{"formula": "columbite Nb2CaO6", "xc": "r2SCAN", "shear elastic modulus [GPa]": 55, "modulus of elasticity [GPa]": 141}
{"formula": "orthorhombic Ta2Bi2CaO9", "case": "Ta monovacancy", "xc": "r²SCAN with HSE06 band edges", "number of unpaired electrons (q = -5)": 0.00}
{"formula": "InTe2Se", "sg": "P2_1/m", "xc": "r²SCAN+rVV10", "density of states at the Fermi energy [per eV per atom]": 0.18}
{"formula": "Bi7PtSb24S48", "sg": "P1", "xc": "HSE06", "calculated Eg [eV]": 1.31}
{"formula": "CoRu2Ta", "sg": "P4/mmm", "xc": "TM", "calculated Eg [eV]": 0.00}
{"formula": "Ge20P10Se52Te18 glass", "xc": "r²SCAN+rVV10", "remark": "a learned potential made the glass; its conductivities tend to be high", "Cahill-Pohl minimum thermal conductivity at 300 K [W m⁻¹ K⁻¹]": 0.26, "high-T Cahill-Watson-Pohl minimum thermal conductivity [W m⁻¹ K⁻¹]": 0.26, "speed of sound (longitudinal) [km s⁻¹]": 2.23, "transverse elastic wave velocity [km s⁻¹]": 1.23}
{"formula": "A-site-ordered spinel Cr4InCuSe8", "xc": "r2SCAN", "pressure shift rate of the highest-frequency vibrational mode [cm-1/GPa]": 5.6, "Gruneisen parameter of the highest phonon mode": 1.44, "min. Grüneisen γ (modes ≥ 50 cm-1)": -0.2, "incompressibility [GPa]": 75}
{"formula": "PdSi", "sg": "P4/nmm", "experimental value": "PdSi (Pnma): density = 7.69 g/cm³", "xc": "r2SCAN", "mass per unit volume [g/cm³]": 7.839, "mean nearest-neighbour distance [Å]": 2.443, "lattice parameter a [Å]": 3.383, "c lattice constant [Å]": 4.978, "average distance from the Pd site to its 6 nearest neighbors [Å]": 2.528}
{"formula": "Al8Ca3Ba", "sg": "R3m", "xc": "r2SCAN", "optical absorption per unit volume of a small spherical particle in water between 400 and 700 nm [μm²/μm³]": 17, "optical absorption per unit volume of a small spherical particle in water between 700 and 1350 nm [μm²/μm³]": 5.1}
{"formula": "Ni2Zr3Hf2", "sg": "C2/m", "xc": "r2SCAN", "Fermi-level density of states g(EF) in the presence of SOC [per eV per atom]": 0.95, "atomization energy per atom with SOC [eV atom⁻¹]": 5.66}
{"formula": "NbTiLaO6", "sg": "P-31c", "xc": "r2SCAN", "electron effective mass [m₀]": 6.00}
{"formula": "C4H10BClN2O", "sg": "P-1", "xc": "r²SCAN+rVV10", "absolute value of the nuclear quadrupole coupling constant of oxygen [MHz]": 15.6, "highest O NQR frequency [MHz]": 4.15, "electric field gradient (EFG) Vzz at chlorine nuclei [×10²¹ V/m²]": 34.7, "asymmetry parameter of the electric field gradient at Cl": 0.00, "absolute value of the nuclear quadrupole coupling constant of chlorine [MHz]": 68.5, "highest Cl NQR frequency [MHz]": 34.2}